We ran r2SCAN+U and HSE06 on CsUF6 [#148] and found that its static εr is 5.3. We ran r2SCAN+rVV10 on BiHfSe [#12] and found that its Drude plasma energy ħΩ_p is 3.73 eV, its Fermi-surface rms average of vF is 7.07 ×10⁵ m/s, its ρλ is 27.4 ×10⁻¹⁶ Ω m², its minimum plasma energy ħω_p is 1.75 eV, its largest principal plasma frequency is 4.94 eV and its electrical resistivity times electron mean free path (ρ·λ) for transport along the best axis is 16.8 ×10⁻¹⁶ Ω m².